DFT results

GaBaF5 [#15] | r2SCAN meta-GGA | calculated band gap Eg: 6.80 eV
CH6CdI3N3 [#14] | r2SCAN+rVV10 | minimum N–H interatomic distance: 1.01 Å | minimum C–N interatomic distance: 1.33 Å | minimum H–I interatomic distance: 2.78 Å | minimum Cd–I interatomic distance: 2.99 Å
C6F4I2 [#14] | HSE06+BSE | lowest direct exciton binding energy: 1.428 eV | lowest bright exciton energy: 3.130 eV
Zn2CuIr [#139] | r2SCAN meta-GGA | plasma frequency: 6.55 eV | root-mean-square Fermi velocity: 9.14 ×10⁵ m/s | figure of merit ρ0λ: 10.6 ×10⁻¹⁶ Ω m² | plasma frequency along the direction where it is lowest: 5.58 eV | maximum plasma energy ħω_p: 8.14 eV | product of resistivity and electron mean free path along the most favourable axis: 6.69 ×10⁻¹⁶ Ω m²
Zr2Ni [C2/m] | r2SCAN meta-GGA | interband imaginary permittivity ε″ at 0.5 eV: 71 | interband imaginary permittivity ε″ at 0.75 eV: 53 | interband imaginary permittivity ε″ at 1 eV: 41 | interband imaginary permittivity ε″ at 1.25 eV: 35 | interband imaginary permittivity ε″ at 1.5 eV: 35 | interband imaginary permittivity ε″ at 2 eV: 25
Rh3TeBr7 [#156] | r2SCAN+rVV10 | mean Bader atomic volume of rhodium: 15.4 Å^3 | mean Bader atomic volume of tellurium: 29.2 Å^3 | mean Bader atomic volume of bromine: 29.7 Å^3
AgPtScY [#99] | r2SCAN meta-GGA | occupation n_4d per Ag atom: 9.7 | DOS-weighted average of E − EF over occupied Ag 4d states: -5.31 eV
L12 SnNi3 [#221] | HSE06 hybrid DFT | density of states N(E) averaged over approximately EF ± 0.4 eV: 0.508 states/eV per atom
silver sulphide [#19] | r2SCAN + SOC (remark: The undoped crystal's own electrons and holes change the coefficient by 10 μV/K or more up to 10²⁰ per cm³ at 300 K, up to 10²⁰ at 600 K and up to 10²⁰ at 900 K, and the second set's often at heavier doping and lower temperature too. Those values, of which some even have their sign reversed, hang on the overlap, and on giving electrons and holes the same relaxation time. r2SCAN can close a real gap. HSE06 gives these bands a gap of 0.11 eV) | conductivity-to-relaxation-time ratio (undoped, c direction, 300 K): 2.6 ×10¹⁸ per Ω m s | conductivity-to-relaxation-time ratio (undoped, c direction, 600 K): 5.1 ×10¹⁸ per Ω m s | conductivity-to-relaxation-time ratio (undoped, c direction, 900 K): 7.9 ×10¹⁸ per Ω m s
Al2Co3Hf [#164], neutral vacancy on the Co sublattice (next to 4 Al and 4 Hf), supercell size: 36 atoms | DFT (PBEsol) | density of states N(E) averaged over approximately EF ± 0.4 eV: 0.560 states/eV per atom | spin polarization P close to the Fermi level: 13.37 % | net magnetic moment of the simulation cell (spin only): 2.98 μ_B | largest local spin magnetic moment μ_spin: 0.424 μ_B
CaIrZnSi2 [I-4m2] | r2SCAN meta-GGA | EFG Vzz (Ca): -0.48 ×10²¹ V/m² | asymmetry parameter of the electric field gradient at Ca: 0.00 | modulus of the calcium nuclear quadrupole coupling e²Qq/h: 0.472 MHz | highest-frequency Ca NQR line: 0.101 MHz | EFG Vzz (Zn): 0.70 ×10²¹ V/m² | asymmetry parameter of the electric field gradient at Zn: 0.00
Fe3CoNi12 [P4/mmm] | DFT (PBEsol) | magnetic moment: 1.10 μ_B/atom
InCuAgCl6 [#5] | r2SCAN shifted to the HSE06 gap | nb(589 nm): 2.40 | principal refractive index at 589 nm (axis close to the bc-plane normal): 2.65 | refractive index at 589 nm at 8° to the c axis: 2.86
BaCuGa [P-6m2] | vdW-DF3-opt1 | V/N: 25.4 Å³ per atom
LaAu3Al [P63/mmc] | r2SCAN meta-GGA | bandwidth of hyperbolic dispersion: 0.00 eV | average interband ε₂ between 800 and 2500 nm: 39
Ce5NaTe8 [#82] | r2SCAN+rVV10 | calculated minimum direct band gap: 0.91 eV | calculated electronic band gap Eg with SOC included: 0.85 eV
Pt2ZrY [#11] | r2SCAN meta-GGA | average QTAIM charge of Y: 1.75 e | average QTAIM charge of Zr: 1.77 e | average QTAIM charge of Pt: -1.76 e
Ag3PS4 [Pmn21], electrons | HSE06 + SOC | maximum power factor divided by relaxation time at 300 K: 2.0 ×10¹⁰ W/(m K² s) | maximum power factor divided by relaxation time at 600 K: 5.5 ×10¹⁰ W/(m K² s) | maximum power factor divided by relaxation time at 900 K: 11 ×10¹⁰ W/(m K² s)
PdTe2Se4 [#65] | r2SCAN+rVV10 | occupation n_4d per Pd atom: 8.9 | DOS-weighted average of E − EF over occupied Pd 4d states: -3.68 eV | occupation n_5s per Te atom: 1.9 | DOS-weighted average of E − EF over occupied Te 5s states: -11.62 eV | occupation n_5p per Te atom: 3.6 | DOS-weighted average of E − EF over occupied Te 5p states: -3.82 eV
Ca2PaN3 [Immm] | r2SCAN meta-GGA | conduction-band effective mass: 0.89 m₀
Al9Ru2Ba [#191] | r2SCAN meta-GGA | N_5d(EF) of Ba in states/(eV·Ba atom): 0.22 | N_4d(EF) of Ru in states/(eV·Ru atom): 0.51 | N_3p(EF) of Al in states/(eV·Al atom): 0.33
La4Ge3 [#220] | r2SCAN meta-GGA | modulus of rigidity: 30.3 GPa | tensile modulus: 76.1 GPa | ν: 0.25 | ρ_calc: 6.19 g/cm3 | K: 51.8 GPa | Ranganathan–Ostoja-Starzewski anisotropy index: 0.16
NpBeBaS4 [#11] | r2SCAN meta-GGA | magnetisation μ0M: 0.22 T
Bi4Ba10O3 [#139] | r2SCAN+rVV10 | plasma frequency: 2.02 eV | root-mean-square Fermi velocity: 3.41 ×10⁵ m/s | figure of merit ρ0λ: 43.6 ×10⁻¹⁶ Ω m² | plasma frequency along the direction where it is lowest: 0.86 eV | maximum plasma energy ħω_p: 2.39 eV | product of resistivity and electron mean free path along the most favourable axis: 31.4 ×10⁻¹⁶ Ω m²
ordered MoAs1.5P0.5 [#8] | r2SCAN meta-GGA | g(EF): 0.26 per eV per atom
Sr2IrPt3Si4 [P-4m2] | r2SCAN meta-GGA | minimum Pt–Si interatomic distance: 2.45 Å | minimum Ir–Si interatomic distance: 2.48 Å | minimum Sr–Pt interatomic distance: 3.21 Å
Sn2Rh [#140] | r2SCAN meta-GGA | plasma frequency: 5.01 eV | root-mean-square Fermi velocity: 7.17 ×10⁵ m/s | figure of merit ρ0λ: 15.4 ×10⁻¹⁶ Ω m² | plasma frequency along the direction where it is lowest: 4.26 eV | maximum plasma energy ħω_p: 5.35 eV | product of resistivity and electron mean free path along the most favourable axis: 14.0 ×10⁻¹⁶ Ω m²
LuGeTe3 [#162] | r2SCAN+rVV10 shifted to the HSE06 gap | refractive index in the long-wavelength limit: 3.05 | electronic part of the relative permittivity (εel): 9.28 | real part of the complex refractive index at 589 nm: 3.72 | optical anisotropy Δn in the long-wavelength limit: 0.394 | Δn(589 nm): 0.658 | absorption threshold for vertical transitions at α = 1 μm⁻¹: 1.60 eV
rock-salt barium sulphide | optB88-vdW | shear modulus of a randomly oriented polycrystal: 25.8 GPa | orientation-averaged Young's modulus: 65.1 GPa | isotropic transverse contraction ratio: 0.263 | elastic stiffness constant C11: 104 GPa | elastic stiffness constant C12: 16.7 GPa | elastic stiffness constant C13: 16.7 GPa
Al3VZr2 [#166], +2.4% strain along [0001], no Poisson relaxation | r2SCAN meta-GGA | density of states N(E) averaged over approximately EF ± 0.2 eV: 0.731 states/eV per atom | spin polarization P close to the Fermi level: 2.41 % | largest local spin magnetic moment μ_spin: 1.508 μ_B | energy difference ΔE with respect to the unstrained lattice: 7.061 meV/atom | σ_uniaxial (tensile > 0): 5.158 GPa
Pt3Pd9Sr [#12] | r2SCAN meta-GGA | 400–700 nm absorption cross section per volume of a sphere in water in the small-particle limit: 17 μm²/μm³ | 700–1350 nm absorption cross section per volume of a sphere in water in the small-particle limit: 3.7 μm²/μm³
NaCl-type barium monoxide | r2SCAN+rVV10 | distance to the convex hull: 0.0 meV/atom | E_coh: 5.37 eV atom⁻¹ | ρ_calc: 6.06 g/cm3 [experiment: cohesive energy = 983 kJ/mol, or 5.09 eV per atom (298.15 K, enthalpy of atomisation at 298 K), density = 5.992 g/cm³]